Calculated properties

DFT (r2SCAN) predicts that monoclinic F2NaO2V (space group P2_1, no. 4) has a magnetic moment per atom of 0.00 μB/atom. DFT (r2SCAN) predicts that RbTa(PO4)2 (space group R-3) has a magnetic moment per atom of 0.00 μB/atom. DFT-PBE predicts that Sc2Ni2SnTe (space group C2) has a magnetic moment per atom of 0.00 μB/atom. hybrid DFT (HSE06) predicts that trigonal silver antimony telluride (AgSbTe2) (space group P3m1, no. 156) has a magnetic moment per atom of 0.00 μB/atom. DFT (r2SCAN) gives trigonal Ga2Mg3N4 (space group P-3m1, no. 164) a magnetic moment per atom of 0.00 μB/atom. DFT (r2SCAN) predicts that orthorhombic B4LiRh4Y (space group F222, no. 22) has a magnetic moment per atom of 0.00 μB/atom. DFT (LDA) predicts that RbKSn2F6 (space group R3) has a magnetic moment per atom of 0.00 μB/atom. r2SCAN+rVV10 predicts that orthorhombic N3TaTh (space group Pnma, no. 62) has a magnetic moment per atom of 0.00 μB/atom. r2SCAN+U predicts that monoclinic LiNbNi3O6 (space group C2, no. 5) has a magnetic moment per atom of 0.00 μB/atom. hybrid DFT (HSE06) gives CuZnAs (space group F-43m) a magnetic moment per atom of 0.00 μB/atom. DFT (r2SCAN) predicts that pabstite (BaO9Si3Sn) has a magnetic moment per atom of 0.00 μB/atom. DFT (r2SCAN) predicts that cubic HfHo3N4 (space group Pm-3m, no. 221) (remark: 4f moments left out) has a magnetic moment per atom of 0.00 μB/atom. MS2 gives orthorhombic NbO4V (space group Cmmm, no. 65) (+1% biaxial strain in the (001) plane) a magnetic moment per atom of 0.31 μB/atom. DFT-PBE predicts that orthorhombic BLiSi2 (space group C222_1, no. 20) has a magnetic moment per atom of 0.00 μB/atom. DFT (r2SCAN) predicts that CaUF6 (space group Pmma) (remark: the magnetic order is undecided) has a magnetic moment per atom of 0.25 μB/atom. DFT (r2SCAN) predicts that tetragonal Mo5Re3 (space group P-4m2, no. 115) has a magnetic moment per atom of 0.00 μB/atom. r2SCAN+rVV10 gives TlC2O2 (space group C2/m) a magnetic moment per atom of 0.00 μB/atom. DFT (r2SCAN) predicts that cubic GaMgNi2 (space group Fm-3m, no. 225) has a magnetic moment per atom of 0.00 μB/atom. DFT (r2SCAN) gives rhombohedral ClLi7P2 (space group R3m, no. 160) a magnetic moment per atom of 0.00 μB/atom. r2SCAN+rVV10 gives tetragonal I5Sn2Tl (space group I4/mcm, no. 140) a magnetic moment per atom of 0.00 μB/atom. DFT (r2SCAN) predicts that tetragonal Al3Co5W2 (space group I4/m, no. 87) has a magnetic moment per atom of 0.60 μB/atom. DFT (r2SCAN) gives cubic CaCu4In (space group F-43m, no. 216) a magnetic moment per atom of 0.00 μB/atom. r2SCAN+rVV10 gives ZrCl4 (space group I41/amd) a magnetic moment per atom of 0.00 μB/atom. r2SCAN+rVV10 predicts that hexagonal Er3LiS7Si (space group P6_3, no. 173) (remark: 4f moments left out) has a magnetic moment per atom of 0.00 μB/atom.